When Ge4 Nb1 Ti1 (F222) is calculated with PBE, the unit-cell volume is 390.9 Å³ and the number of atoms in the cell is 24. When Ag2 Bi1 I6 In1 (R3) is calculated with r²SCAN, the unit-cell volume (hexagonal axes) is 1241 Å³ and the number of formula units Z is 3.